Task: estimate the r2SCAN+U result for Ti₂VO₄ (Fdd2) (600 K).
Answer: lattice thermal conductivity along the a axis 4.8 W/m-K, lattice contribution to the b-axis thermal conductivity 4.1 W/m-K and κ_lat (c axis) 6.2 W/m-K

Task: estimate the r2SCAN+rVV10 result for R32 Ni3Se2(10-11) on Amm2 La4O4Se3(100).
Answer: shortest distance across the interface 2.02 Å and interfacial dipole shift 1.36 eV

Task: estimate the vdW-DF2 result for IrNi (Pm3̄m).
Answer: density of states N(E) averaged over approximately E_F ± 0.2 eV 1.500 states/eV per atom, average electron speed at the Fermi level 3.531 10⁵ m/s, C11 192.7 GPa, C12 214.8 GPa and C44 146.0 GPa

Q: What does Boltzmann equation in r2SCAN, with Hg's mass set to 63.5 give for HgBeSe₂ (I4̄2d) (temperature: 300, mass of: Hg, mass: 63.5)?
A: The orientation-averaged phonon thermal conductivity at 300 K from the Boltzmann transport equation using r²SCAN and a modified mass for one element is 2.95 W/m-K, the r2SCAN Boltzmann-transport lattice thermal conductivity κ_l along the best-conducting direction at 300 K after mass substitution on one element is 3.09 W/m-K, the lattice thermal conductivity along the least conductive direction at 300 K (BTE, r2SCAN, one element's atomic mass modified) is 2.66 W/m-K, the ratio of κ_ph along the most conductive direction to that along the least conductive at 300 K with one element assigned a different mass (Boltzmann transport, r²SCAN meta-GGA) is 1.16, the isotopically pure average lattice thermal conductivity at 300 K (r2SCAN, BTE, one element's mass changed) is 2.97 W/m-K and the average frequency-normalised phonon broadening at 300 K from Boltzmann transport in r2SCAN with a modified mass for one element is 2.78 %.

Q: What does r2SCAN+rVV10 give for SrAu2SnSe4 (I222)?
A: The hydrostatic pressure coefficient of the energy gap is -186 meV/GPa, the calculated dE_g/d ln V is 5.46 eV, the calculated change in the smallest direct energy gap per unit volumetric strain is 5.44 eV and the B is 29.4 GPa.

Q: What does r2SCAN give for Cs3(NH3)4F3 (I-43d)?
A: The average frequency weighted by the Cs partial VDOS is 56 cm-1, the average frequency weighted by the N partial VDOS is 463 cm-1, the average frequency weighted by the H partial VDOS is 1732 cm-1 and the average frequency weighted by the F partial VDOS is 165 cm-1.

Task: estimate the r2SCAN+SOC result for Ca₂Sb₂S₅ (P2₁/c).
Answer: ratio of electrical conductivity to relaxation time at 900 K without doping 0.00035 ×10¹⁸ per Ω m s

Q: What does r2SCAN+rVV10 shifted to the HSE06 gap give for C₄H₂F₂N₂O₃ (P2₁2₁2₁)?
A: The energy at which direct absorption first reaches 1 per micrometre is 5.05 eV, the calculated blueshift of the absorption onset from the bandgap is 0.03 eV, the energy at which direct absorption first reaches 10 per micrometre is 5.91 eV, the 589 nm absorption coefficient due to k-conserving transitions is 0.00 per μm and the ideal solar cell efficiency for a 0.5 μm thick absorber with direct absorption only is 0.0 %.

Q: What does PBEsol+DMFT give for IrCo₅Ni₄ (P3m1)?
A: The largest long-lived d-shell local moment in the paramagnetic state is 0.832 Bohr magnetons, the largest equal-time local magnetic moment of any d shell is 1.632 Bohr magnetons and the quasiparticle mass enhancement is 2.078.

Q: What does r2SCAN+U give for Rb₆CuSi₂O₈ (P1̄)?
A: The largest sphere-integrated spin magnetic moment is 0.62 Bohr magnetons.

Q: What does r2SCAN+U give for Cu₂Fe₃PdO₈ (R3̄m)?
A: The volume is 11 Å³/atom.

Task: estimate the r2SCAN result for amorphous yttrium tantalum oxide (Y₀.₈₇Ta₀.₁₃O₁.₆₃) (remark: a learned potential made the glass).
Answer: ε(0) 18.674

Task: estimate the r2SCAN result for Ca₂PdNiZn (Imm2) (+3% (001) biaxial strain) (remark: without LO-TO splitting).
Answer: highest-frequency Γ mode without LO–TO splitting 199 cm-1

Task: estimate the HSE06 result for Sn on the shared Ge/Si sublattice at the interface of Ti₅Si₃(0001) with Si₀.₅Ge₀.₅(111) (at a coverage of 1.88 × 10¹⁴ atoms cm⁻²) (remark: another sort of site lies lower; an idealized interface; the same calculation in r2SCAN failed its lab check).
Answer: n-type Schottky barrier height 0.55 eV and Schottky barrier height for holes 0.37 eV

Task: estimate the r2SCAN result for CdPb₅S₂Se₄ (P1).
Answer: lowest optical-branch frequency at the BZ center (negative for an imaginary mode) 36.70 cm-1

Task: estimate the r2SCAN+rVV10 result for Mo₂C(101) covered by Sb(0001).
Answer: W_adh (upper limit 2 × metal surface energy) 0.601 J m⁻², Young–Dupré contact angle 0 deg and interfacial distance 1.99 Å